Simulation summary

SevenNet-0 (machine-learned potential) predicts that Ta2Ti4CN2 (No. 5) has a unit cell volume of 233.6 Å³ and a number of atoms in the cell of 18.
MACE-MPA-0 (machine-learned potential) predicts that PbZnO2 (P3121) has a cell volume V (Z = 3) of 196.5 Å³.